Simulation summary

Ti10Ge3Si3 [P-62m]
functional: r2SCAN meta-GGA
first-neighbor distance r(Ti–Ti): 2.54 Å
nearest-neighbour Ti–Si distance: 2.56 Å
nearest-neighbour Ti–Ge distance: 2.58 Å